Task: estimate the r2SCAN result for BiGeRh2 (Pmc2_1, No. 26).
Answer: volume of the conventional unit cell 145.4 Å³ and number of atoms in the cell 8

Task: estimate the r2SCAN result for F6NpPb (Fm-3m, No. 225).
Answer: volume of the conventional unit cell 789.4 Å³ and number of formula units Z 4

Q: What does PET-OMat-S (machine-learned potential) give for Ca2CoNiP4Pd2 (C222, No. 21)?
A: The volume of the conventional unit cell is 313.2 Å³, the number of atoms in the cell is 20 and the volume per atom is 15.66 Å³.

Q: What does r2SCAN give for Lu2Co3Ru (P63/mmc)?
A: The volume of the conventional unit cell (12 atoms) is 183.8 Å³.

Task: estimate the PBE+D3 result for Mg4O8SiSn (F-43m, No. 216).
Answer: volume of the conventional unit cell 593.2 Å³ and number of formula units Z 4

Task: estimate the r2SCAN result for CuPt2W (Cmmm, No. 65).
Answer: volume of the conventional unit cell 114.9 Å³ and number of atoms in the cell 8

Task: estimate the PET-OMat-S (machine-learned potential) result for CuMgSe2 (R3m, No. 160).
Answer: volume of the conventional unit cell (hexagonal axes, Z = 3) 285.2 Å³

Q: What does PBE give for Ag2CO3 (C2/m, No. 12)?
A: The volume of the conventional unit cell is 336.5 Å³, the number of formula units Z is 4 and the volume per atom is 14.02 Å³.